DFT results

Ca₂CoMnN₂ [#136], (103) facet; DFT-r2SCAN; surface energy σ 1.29 J/m2
Al₂BPSb₂ [#44]; DFT-PBEsol; mean atomic volume 21.9 Å³/atom
OsRhS₅Y [#2]; r2SCAN+rVV10; magnetic moment 0.00 Bohr magnetons per atom
CrMoTa₄ [#123]; DFT-r2SCAN; E_f -0.04 eV atom⁻¹
Ni3B7O13I [F-43c]; r2SCAN+U; E_above_hull 0.0 meV/atom; mass per unit volume 4.45 g/cm3; formation energy per atom including spin-orbit coupling -2.253 eV atom⁻¹
As₂BaMn₂ [#139]; DFT-r2SCAN; nearest-neighbour bond length d(Mn–As) 2.55 angstrom; nearest-neighbour bond length d(Ba–As) 3.50 angstrom
Ge₂PtSr [#63]; DFT-r2SCAN; elastic modulus c11 117 GPa; elastic modulus c12 49.7 GPa; elastic modulus c13 53.0 GPa; elastic modulus c22 145 GPa; elastic modulus c23 83.1 GPa; elastic modulus c33 121 GPa
Ca₂In₂O₅ [#121]; DFT-r2SCAN; lowest Γ-point phonon frequency excluding acoustic modes (imaginary reported as negative) 153.8 cm-1; mean electronic dielectric constant ε∞ 3.954; orientationally averaged refractive index in the long-wavelength limit 1.989; Δn (ne − no) 0.062
Sr₃Sn₂O₇(001) [Cmcm]/CuInSe₂(103) [I4̄2d] stack; r2SCAN+rVV10 with HSE06 band edges; VBO (Sr₃Sn₂O₇ relative to CuInSe₂) -2.36 eV; CBO (Sr₃Sn₂O₇ relative to CuInSe₂) 1.03 eV
FeGeRh₂, (100) slab, about 8 Å thick (on the ordered crystal's own axes); PBEsol+DMFT; highest long-lived on-site d-electron moment in the paramagnetic (PM) phase 2.898 μB; max. instantaneous d moment 3.012 μB
GeO₃Y [#162]; DFT-r2SCAN; mass per unit volume 4.36 g/cm3; energy above the lowest-energy combination of other phases 180 meV/atom; crystal binding energy relative to isolated atoms 5.96 eV atom⁻¹
AgCuZnSnTe4 [I-4], Ag vacancy, in the growth that favours it most; r2SCAN+rVV10 with HSE06 band edges; defect formation energy ΔHD,q (q = 0, EF = EV) 0.46 eV; defect formation energy ΔHD,q (q = -1, EF = EV) 0.52 eV
AlCdSbTe [#160]; r2SCAN+rVV10; κ_lat along the a axis at room temperature from the phonon Boltzmann equation in r2SCAN 9.03 W m⁻¹ K⁻¹; phonon thermal conductivity along b at room temperature from r²SCAN Boltzmann transport calculations 9.03 W m⁻¹ K⁻¹; lattice contribution to the c-axis thermal conductivity at room temperature from Boltzmann transport theory at the r2SCAN level 6.47 W m⁻¹ K⁻¹; thermal-conductivity-weighted median phonon mean free path at room temperature from r2SCAN BTE calculations 53.0 nm; isotope-pure κph at room temperature, averaged over directions (BTE, r2SCAN) 8.33 W m⁻¹ K⁻¹; four-phonon (4ph) share of scattering among the phonons responsible for heat transport at room temperature from the Peierls–Boltzmann equation in r2SCAN 22.0 %
Ir₂La₃ [#148]; DFT-r2SCAN; G 14.4 GPa; E 40.3 GPa; transverse contraction ratio 0.40; mass per unit volume 9.97 g/cm3; B 68.1 GPa; A^U 0.51
B2Al3InN6 [P1]; PET-OMAD-S (machine-learned potential); lowest Γ-point phonon frequency excluding acoustic modes (imaginary reported as negative) 172.1 cm-1
KZnCrTe3 [P21/m]; r2SCAN+rVV10; electron band mass 0.56 m_e
ordered Ba₀.₅Sr₀.₅Au [#123]; DFT-r2SCAN; mean density of states in a window of roughly ±0.2 eV centred on EF 0.761 states/eV per atom; direction-averaged Drude plasma frequency 4.860 eV; ab-plane unscreened plasma frequency 4.830 eV; ħω_p,c 4.921 eV; bulk resistivity × MFP, directional mean 13.73 10⁻¹⁶ Ω m²; ab-plane ρ × λ 13.41 10⁻¹⁶ Ω m²
2H-VSe2 [P63/mmc]; r2SCAN+SOC; highest spin moment of any atom 1.127 μB; largest magnitude of the atomic orbital moment μL 0.008 μB
LaRh12B6 [R-3m]; DFT-r2SCAN; mean atomic volume 12.6 Å³/atom
AsBi₂S [#166]; r2SCAN+rVV10; imaginary part of the interband dielectric function at 3 eV 9.4; imaginary part of the interband dielectric function at 5 eV 2.2
IrPt₁₀Rh [#139]; MACE-MPA-0 (machine-learned potential); E_f 0.01 eV atom⁻¹
HfTi2SiC4 [P3m1], -0.8% biaxial strain in the (0001) plane; DFT (LDA); calculated minimum direct energy gap 0.765 eV
Mo₃Ta₄W₄ [#12]; HISS; calculated electronic band gap 0.00 eV
Mg₉SrZn₂ [#141]; DFT-r2SCAN; unscreened plasma frequency 3.26 eV; rms Fermi velocity ⟨v_F²⟩^(1/2) 5.12 ×10⁵ m/s; ρλ 26.3 ×10⁻¹⁶ Ω m²; smallest intraband plasma frequency 2.98 eV; Drude plasma energy (maximum over directions) 3.39 eV; resistivity–mean free path product along the best axis 25.5 ×10⁻¹⁶ Ω m²